{"formula": "SeSiY₂", "sg": "I4₁/amd", "xc": "DFT (LDA)", "cell volume [Å³]": 366.1, "number of atoms in the cell": 16}
{"formula": "AlMn", "sg": "P4/mmm", "xc": "PET-OMat-S (machine-learned potential)", "remark": "not the ground state; doubtful: it relaxed to a cell whose proportions differ from the given one's by over 8%", "cell volume [Å³]": 26.59, "number of atoms in the cell": 2, "volume per atom [Å³]": 13.29}
{"formula": "CuI", "sg": "Cmcm", "xc": "DFT-PBE", "cell volume [Å³]": 212.8, "number of formula units Z": 4, "volume per atom [Å³]": 26.60}
{"formula": "HfIr₄Zr", "sg": "F-43m", "xc": "DFT (LDA)", "cell volume [Å³]": 385.6, "number of formula units Z": 4, "volume per atom [Å³]": 16.07}